DFT results

| formula | symmetry | case | measured | method | remark | result |
|---|---|---|---|---|---|---|
| ZrGaSn intermetallic | Cmcm | - | - | r²SCAN | - | E<sub>hull</sub> 57 meV per atom; atomisation energy per atom 4.41 eV atom⁻¹; electronic density of states at the Fermi level N(E<sub>F</sub>) 0.47 per eV per atom; Sommerfeld parameter γ from the bare DOS at E<sub>F</sub> 3.30 mJ/(mol K²); D<sub>calc</sub> 7.50 g/cm³; formation energy per atom including spin-orbit coupling -0.482 eV atom⁻¹ |
| Ti<sub>8</sub>CoAl<sub>2</sub> intermetallic | Immm | - | - | r²SCAN | - | E<sub>hull</sub> 90 meV per atom; atomisation energy per atom 4.69 eV atom⁻¹; electronic density of states at the Fermi level N(E<sub>F</sub>) 0.72 per eV per atom; Sommerfeld parameter γ from the bare DOS at E<sub>F</sub> 18.6 mJ/(mol K²); D<sub>calc</sub> 4.57 g/cm³ |
| CaMgBi<sub>2</sub> intermetallic | P4/nmm | - | - | r²SCAN+rVV10 | - | E<sub>hull</sub> 33 meV per atom; atomisation energy per atom 2.92 eV atom⁻¹; electronic density of states at the Fermi level N(E<sub>F</sub>) 0.24 per eV per atom; Sommerfeld parameter γ from the bare DOS at E<sub>F</sub> 2.24 mJ/(mol K²); D<sub>calc</sub> 6.81 g/cm³; formation energy per atom including spin-orbit coupling -0.626 eV atom⁻¹ |
| PtAl with Ni on 1 of 12 Pt sites and Ga on 5 of 12 Al sites | - | - | - | r²SCAN | - | ΔV/V on formation from the elements -10.0 %; enthalpy of formation from the elements -0.901 eV/atom; ΔE vs. competing phases 0.0058 eV/atom |
| titanium tantalum germanide TiTa<sub>2</sub>Ge<sub>2</sub> | P4/mbm | - | - | PBEsol+DMFT | - | electronic specific-heat coefficient γ 3.670 mJ/(mol K²) |
| LaYMn<sub>2</sub>Al<sub>6</sub> intermetallic | Fm-3m | - | - | PBEsol+DMFT | - | electronic specific-heat coefficient γ 10.99 mJ/(mol K²) |
| RhPtSb2 | P-3m1 | - | - | r²SCAN | - | E<sub>hull</sub> 2 meV per atom; atomisation energy per atom 4.53 eV atom⁻¹; electronic density of states at the Fermi level N(E<sub>F</sub>) 0.45 per eV per atom; Sommerfeld parameter γ from the bare DOS at E<sub>F</sub> 4.20 mJ/(mol K²); D<sub>calc</sub> 11.28 g/cm³; formation energy per atom including spin-orbit coupling -0.459 eV atom⁻¹ |
| Mn2AuGe2 | Pmma | - | - | r²SCAN | - | E<sub>hull</sub> 132 meV per atom; atomisation energy per atom 3.60 eV atom⁻¹; electronic density of states at the Fermi level N(E<sub>F</sub>) 0.37 per eV per atom; Sommerfeld parameter γ from the bare DOS at E<sub>F</sub> 4.35 mJ/(mol K²); D<sub>calc</sub> 9.19 g/cm³; formation energy per atom including spin-orbit coupling -0.080 eV atom⁻¹ |
| Ta<sub>4</sub>CS<sub>5</sub> | C2/m | - | - | r²SCAN | - | E<sub>hull</sub> 45 meV per atom; atomisation energy per atom 6.53 eV atom⁻¹; electronic density of states at the Fermi level N(E<sub>F</sub>) 0.16 per eV per atom; Sommerfeld parameter γ from the bare DOS at E<sub>F</sub> 3.8 mJ/(mol K²); D<sub>calc</sub> 8.63 g/cm³; formation energy per atom including spin-orbit coupling -1.100 eV atom⁻¹ |
| Ca3CdTe4 | P-43m | - | - | r²SCAN+rVV10, harmonic, at constant volume | - | r²SCAN-calculated harmonic lattice heat capacity C<sub>v</sub> at 298 K 192.8 J/(mol K) |
| Fe<sub>2</sub>Ni<sub>3</sub>Pt<sub>2</sub> intermetallic | C2/m | - | - | r²SCAN | - | E<sub>hull</sub> 76 meV per atom; atomisation energy per atom 5.13 eV atom⁻¹; electronic density of states at the Fermi level N(E<sub>F</sub>) 0.89 per eV per atom; Sommerfeld parameter γ from the bare DOS at E<sub>F</sub> 14.63 mJ/(mol K²); D<sub>calc</sub> 12.87 g/cm³; formation energy per atom including spin-orbit coupling -0.176 eV atom⁻¹ |
| AgIn with zinc occupying 1 out of 10 indium sites | - | - | - | r²SCAN | it fails the test of stability | ΔV/V on formation from the elements -3.51 %; enthalpy of formation from the elements -0.01005 eV/atom; ΔE vs. competing phases 0.038 eV/atom |
| Al<sub>5</sub>P<sub>3</sub>As<sub>2</sub> | Imm2 | - | - | r²SCAN | - | lowest optical-branch frequency at the BZ center (negative for an imaginary mode) 86.62 cm^-1; direction-averaged CLTE at room temperature 3.427 ppm/°C; thermodynamic Grüneisen parameter γ<sub>th</sub> at room temperature 0.535; isobaric heat capacity at room temperature 210.8 J/(mol K); entropy at 298.15 K 229.7 J/(mol K) |
| Sc<sub>6</sub>SbAs<sub>3</sub>S<sub>2</sub> | C2/m | - | - | r²SCAN | - | E<sub>hull</sub> 38 meV per atom; atomisation energy per atom 5.11 eV atom⁻¹; electronic density of states at the Fermi level N(E<sub>F</sub>) 0.31 per eV per atom; Sommerfeld parameter γ from the bare DOS at E<sub>F</sub> 8.9 mJ/(mol K²); D<sub>calc</sub> 4.61 g/cm³; formation energy per atom including spin-orbit coupling -1.675 eV atom⁻¹ |
| gersdorffite-Pca21 (nickel arsenic sulfide) (NiAsS) | - | - | NiAsS (gersdorffite, P213): density = 5.98 g/cm³ | r²SCAN | - | E<sub>hull</sub> 0.0 meV per atom; atomisation energy per atom 3.87 eV atom⁻¹; electronic density of states at the Fermi level N(E<sub>F</sub>) 0.42 per eV per atom; Sommerfeld parameter γ from the bare DOS at E<sub>F</sub> 2.94 mJ/(mol K²); D<sub>calc</sub> 5.96 g/cm³ |
| CsPtUTe3 | Cmcm | - | - | r²SCAN+rVV10 | - | E<sub>hull</sub> 32 meV per atom; atomisation energy per atom 4.36 eV atom⁻¹; electronic density of states at the Fermi level N(E<sub>F</sub>) 0.35 per eV per atom; Sommerfeld parameter γ from the bare DOS at E<sub>F</sub> 4.92 mJ/(mol K²); D<sub>calc</sub> 7.82 g/cm³; formation energy per atom including spin-orbit coupling -0.942 eV atom⁻¹ |
| NpPd2Ge2 | I4/mmm | - | - | r²SCAN | - | E<sub>hull</sub> 0.0 meV per atom; atomisation energy per atom 4.78 eV atom⁻¹; electronic density of states at the Fermi level N(E<sub>F</sub>) 0.52 per eV per atom; Sommerfeld parameter γ from the bare DOS at E<sub>F</sub> 6.15 mJ/(mol K²); D<sub>calc</sub> 10.55 g/cm³; formation energy per atom including spin-orbit coupling -0.679 eV atom⁻¹ |
| yttrium tungsten nitride YWN<sub>3</sub> | Pm | - | - | r²SCAN | - | S<sub>vib</sub>(50 K) 6.5 J/(mol K); S<sub>vib</sub>(100 K) 24.5 J/(mol K); S<sub>vib</sub>(200 K) 62.0 J/(mol K); S<sub>vib</sub>(298 K) 95.0 J/(mol K); S<sub>vib</sub>(600 K) 167.0 J/(mol K); S<sub>vib</sub>(1000 K) 227.0 J/(mol K) |
| indium aluminum nitride In<sub>31</sub>AlN<sub>32</sub> | Pm-3m | - | - | r²SCAN, harmonic | - | ratio of upper to lower edge energy of the lowest-energy phonon gap with the r2SCAN meta-GGA (taken as 1 if gapless) 1; DFT-r2SCAN zero point energy 52.8 meV per atom; vib. entropy (298 K, r2SCAN) 1491 J/(mol K) |
| MgRhAl<sub>2</sub> intermetallic | Cmcm | - | - | r²SCAN | - | E<sub>hull</sub> 58 meV per atom; atomisation energy per atom 4.19 eV atom⁻¹; electronic density of states at the Fermi level N(E<sub>F</sub>) 0.38 per eV per atom; Sommerfeld parameter γ from the bare DOS at E<sub>F</sub> 3.52 mJ/(mol K²); D<sub>calc</sub> 4.50 g/cm³ |
| TiCo<sub>7</sub>Ni intermetallic | Imm2 | - | - | PBEsol+DMFT | - | electronic specific-heat coefficient γ 99.09 mJ/(mol K²) |
| cobalt selenide Co<sub>7</sub>Se<sub>8</sub> | P3<sub>1</sub>21 | - | - | r²SCAN | - | E<sub>hull</sub> 74 meV per atom; atomisation energy per atom 3.80 eV atom⁻¹; electronic density of states at the Fermi level N(E<sub>F</sub>) 0.43 per eV per atom; Sommerfeld parameter γ from the bare DOS at E<sub>F</sub> 15.2 mJ/(mol K²); D<sub>calc</sub> 7.23 g/cm³ |
| TiAgZn intermetallic | P-6m2 | on the lattice of HfAgZn | - | PBEsol+DMFT | - | electronic specific-heat coefficient γ 8.865 mJ/(mol K²) |
| rubidium lithium hafnium sulfide RbLiHfS<sub>3</sub> | Cmcm | - | - | r²SCAN | - | isochoric heat capacity C<sub>V</sub> at T = 50 K 40.8 J/(mol K); isochoric heat capacity C<sub>V</sub> at T = 100 K 79.8 J/(mol K); isochoric heat capacity C<sub>V</sub> at T = 200 K 118.2 J/(mol K); isochoric heat capacity C<sub>V</sub> at T = 298 K 133.2 J/(mol K); isochoric heat capacity C<sub>V</sub> at T = 600 K 145.2 J/(mol K); isochoric heat capacity C<sub>V</sub> at T = 1000 K 148.2 J/(mol K) |
| Sc<sub>2</sub>Rh<sub>5</sub>Sn intermetallic | Pbam | - | - | r²SCAN | - | E<sub>hull</sub> 0.0 meV per atom; atomisation energy per atom 5.63 eV atom⁻¹; electronic density of states at the Fermi level N(E<sub>F</sub>) 0.70 per eV per atom; Sommerfeld parameter γ from the bare DOS at E<sub>F</sub> 13.28 mJ/(mol K²); D<sub>calc</sub> 9.63 g/cm³; formation energy per atom including spin-orbit coupling -0.812 eV atom⁻¹ |
| BaRhPdAl<sub>5</sub> intermetallic | Imm2 | - | - | r²SCAN | - | E<sub>hull</sub> 23 meV per atom; atomisation energy per atom 4.36 eV atom⁻¹; electronic density of states at the Fermi level N(E<sub>F</sub>) 0.37 per eV per atom; Sommerfeld parameter γ from the bare DOS at E<sub>F</sub> 7.04 mJ/(mol K²); D<sub>calc</sub> 5.05 g/cm³ |
| Zr<sub>2</sub>Fe<sub>3</sub>Ni intermetallic | R-3m | - | - | r²SCAN | - | E<sub>hull</sub> 50 meV per atom; atomisation energy per atom 5.22 eV atom⁻¹; electronic density of states at the Fermi level N(E<sub>F</sub>) 0.65 per eV per atom; Sommerfeld parameter γ from the bare DOS at E<sub>F</sub> 9.24 mJ/(mol K²); D<sub>calc</sub> 7.80 g/cm³ |
| WCo<sub>5</sub> intermetallic | P-62m | (10-10) face, 15.1 Å film | - | PBEsol+DMFT | - | electronic specific-heat coefficient γ 60.54 mJ/(mol K²) |
| Ti4Ta2In3N3 | C2/c | - | - | r²SCAN | - | E<sub>hull</sub> 64 meV per atom; atomisation energy per atom 5.69 eV atom⁻¹; electronic density of states at the Fermi level N(E<sub>F</sub>) 0.48 per eV per atom; Sommerfeld parameter γ from the bare DOS at E<sub>F</sub> 13.6 mJ/(mol K²); D<sub>calc</sub> 8.93 g/cm³; formation energy per atom including spin-orbit coupling -1.002 eV atom⁻¹ |
| Nb3WMo8 | Immm | (001) surface, 4.7 Å film | - | PBEsol+DMFT | - | electronic specific-heat coefficient γ 78.50 mJ/(mol K²) |
| a-Si<sub>36</sub>C<sub>29</sub>H<sub>35</sub> (at.%, 2.078 g/cm3) | - | - | - | r²SCAN+rVV10 | a learned potential made the glass | phonon entropy at room temperature 1.086 k_B per atom; ZPE 146 meV per atom |
| NpSiH | Cmcm | - | - | r²SCAN | - | E<sub>hull</sub> 0.0 meV per atom; atomisation energy per atom 4.46 eV atom⁻¹; electronic density of states at the Fermi level N(E<sub>F</sub>) 0.22 per eV per atom; Sommerfeld parameter γ from the bare DOS at E<sub>F</sub> 1.56 mJ/(mol K²); D<sub>calc</sub> 9.54 g/cm³; formation energy per atom including spin-orbit coupling -0.638 eV atom⁻¹ |